Computed values

## MgGeN2 (magnesium germanium nitride) in R3m, rhombohedral
r²SCAN results
lowest optical phonon at the zone centre (negative if imaginary): 161.4 cm⁻¹
mean lattice thermal conductivity at 300 K: 51.89 W/(m K)
lattice thermal conductivity across the c axis at 300 K: 58.99 W/(m K)
lattice thermal conductivity along the c axis at 300 K: 37.69 W/(m K)
mean lattice thermal conductivity at 300 K with a single isotope of each element: 58.92 W/(m K)

## CoSnTeO6 in P-31c, trigonal
r2SCAN+U results
mean spins with what they induce (Co): 3 μB

## InTa3S6 in P63/mcm, hexagonal
r²SCAN results
absorption of a small sphere in water (400 to 700 nm): 4.8 μm²/μm³
absorption of a small sphere in water (700 to 1350 nm): 6.8 μm²/μm³

## K3Ta(O2)4 (potassium tetraperoxotantalate) in I-42m, tetragonal
r²SCAN results
electronic permittivity: 2.60
ionic permittivity: 7.56
refractive index: 1.61
birefringence: 0.020
reflectance below the gap: 0.055
electronic polarisability: 15.0 Å³ per formula unit